DFT results

Crystal & Symmetry & Theory & Total magnetic moment [μB/formula unit] \\
\hline
Re7MnB16 & P-6m2 & r2SCAN & 0.00 \\
VRu3PtBe3 & R-3m & r2SCAN & 0.5 \\